We ran r²SCAN on GaVO4 (Cmcm) (at 300 kelvin) and found that its median free path ℓ of the phonons that carry heat is 55 nm, its median vg of heat-carrying phonons is 3.5 km s⁻¹ and its median lifetime of heat-carrying phonons is 13 ps. We ran r²SCAN+rVV10 on Ba4SiAs4 (P-43n) (at 300 kelvin) and found that its median free path ℓ of the phonons that carry heat is 71 nm, its median vg of heat-carrying phonons is 1.9 km s⁻¹ and its median lifetime of heat-carrying phonons is 28 ps. We ran r²SCAN on Cu4Al (P213) (at 300 K) and found that its median free path ℓ of the phonons that carry heat is 19 nm, its median vg of heat-carrying phonons is 2.5 km s⁻¹ and its median lifetime of heat-carrying phonons is 6.0 ps. We ran r²SCAN on Pd2In3 (P-3m1) (at 300 kelvin) and found that its median free path ℓ of the phonons that carry heat is 21 nm, its median vg of heat-carrying phonons is 1.9 km s⁻¹ and its median lifetime of heat-carrying phonons is 8.8 ps. When LaSiP3 (P21/c) (at 300 K) is calculated with r²SCAN, the median free path ℓ of the phonons that carry heat is 55 nm, the median vg of heat-carrying phonons is 2.6 km s⁻¹ and the median lifetime of heat-carrying phonons is 20 ps. We ran r²SCAN on C15 TaCo2 (Fd-3m) (at 600 K) and found that its median free path ℓ of the phonons that carry heat is 7.2 nm, its median vg of heat-carrying phonons is 2.2 km s⁻¹ and its median lifetime of heat-carrying phonons is 3.8 ps. We ran r²SCAN on Sr7CaPt2O12 (R32) (at 300 kelvin) and found that its median free path ℓ of the phonons that carry heat is 30 nm, its median vg of heat-carrying phonons is 2.8 km s⁻¹ and its median lifetime of heat-carrying phonons is 8.8 ps. We ran r²SCAN on Ba6PtTi5O18 (P3m1) (at 300 kelvin) and found that its median free path ℓ of the phonons that carry heat is 24 nm, its median vg of heat-carrying phonons is 2.9 km s⁻¹ and its median lifetime of heat-carrying phonons is 5.7 ps. We ran r²SCAN on Ca3Ga2N4 (C2/m) (at 300 K) and found that its median free path ℓ of the phonons that carry heat is 49 nm, its median vg of heat-carrying phonons is 3.9 km s⁻¹ and its median lifetime of heat-carrying phonons is 11 ps. We ran r²SCAN+rVV10 on BeIn2Se4 (I-42m) (at 600 kelvin) and found that its median free path ℓ of the phonons that carry heat is 48 nm, its median vg of heat-carrying phonons is 2.0 km s⁻¹ and its median lifetime of heat-carrying phonons is 19 ps. We ran r²SCAN on L12 Pt3Ag (at 300 kelvin) and found that its median free path ℓ of the phonons that carry heat is 12 nm, its median vg of heat-carrying phonons is 1.7 km s⁻¹ and its median lifetime of heat-carrying phonons is 5.8 ps. When MgHfN2 (Pnma) (at 600 K) is calculated with r²SCAN, the median free path ℓ of the phonons that carry heat is 77 nm, the median vg of heat-carrying phonons is 3.1 km s⁻¹ and the median lifetime of heat-carrying phonons is 20 ps. We ran r²SCAN+rVV10 on CoPt3O8 (R-3m) (at 600 kelvin) and found that its median free path ℓ of the phonons that carry heat is 80 nm, its median vg of heat-carrying phonons is 3.6 km s⁻¹ and its median lifetime of heat-carrying phonons is 18 ps. When Sn5Se4 (P21/c) (at 300 K) is calculated with r²SCAN+rVV10, the median free path ℓ of the phonons that carry heat is 8.3 nm, the median vg of heat-carrying phonons is 1.2 km s⁻¹ and the median lifetime of heat-carrying phonons is 6.8 ps. We ran r²SCAN on Li4Ga3Si3O12Cl (P-43n) (at 300 K) and found that its median free path ℓ of the phonons that carry heat is 83 nm, its median vg of heat-carrying phonons is 2.9 km s⁻¹ and its median lifetime of heat-carrying phonons is 29 ps. When KMgAs (P4/nmm) (at 600 K) is calculated with r²SCAN+rVV10, the median free path ℓ of the phonons that carry heat is 11 nm, the median vg of heat-carrying phonons is 2.5 km s⁻¹ and the median lifetime of heat-carrying phonons is 4.0 ps. When orthorhombic LiCuVO4 (at 300 kelvin) is calculated with r²SCAN, the median free path ℓ of the phonons that carry heat is 10 nm, the median vg of heat-carrying phonons is 3.3 km s⁻¹ and the median lifetime of heat-carrying phonons is 3.2 ps. When MgZnGe2O6 (C2/c) (at 300 kelvin) is calculated with r²SCAN, the median free path ℓ of the phonons that carry heat is 43 nm, the median vg of heat-carrying phonons is 3.4 km s⁻¹ and the median lifetime of heat-carrying phonons is 9.9 ps. We ran r²SCAN+rVV10 on Sr5N2Se2 (C2/m) (at 300 K) and found that its median free path ℓ of the phonons that carry heat is 21 nm, its median vg of heat-carrying phonons is 2.6 km s⁻¹ and its median lifetime of heat-carrying phonons is 7.3 ps. We ran r²SCAN+rVV10 on In2SnSe (I-42d) (at 300 kelvin) and found that its median free path ℓ of the phonons that carry heat is 97 nm, its median vg of heat-carrying phonons is 1.7 km s⁻¹ and its median lifetime of heat-carrying phonons is 58 ps. When Si2Se (Cmcm) (at 600 kelvin) is calculated with r²SCAN+rVV10, the median free path ℓ of the phonons that carry heat is 22 nm, the median vg of heat-carrying phonons is 3.1 km s⁻¹ and the median lifetime of heat-carrying phonons is 6.8 ps. When LaCr4Se8 (R-3m) (at 300 K) is calculated with r²SCAN, the median free path ℓ of the phonons that carry heat is 30 nm, the median vg of heat-carrying phonons is 1.9 km s⁻¹ and the median lifetime of heat-carrying phonons is 16 ps. When LiCrP2O7 (P21) (at 600 K) is calculated with r²SCAN+U, the median free path ℓ of the phonons that carry heat is 29 nm, the median vg of heat-carrying phonons is 3.8 km s⁻¹ and the median lifetime of heat-carrying phonons is 6.7 ps. When GeAsSe (Pnna) (at 300 K) is calculated with r²SCAN+rVV10, the median free path ℓ of the phonons that carry heat is 49 nm, the median vg of heat-carrying phonons is 1.7 km s⁻¹ and the median lifetime of heat-carrying phonons is 25 ps.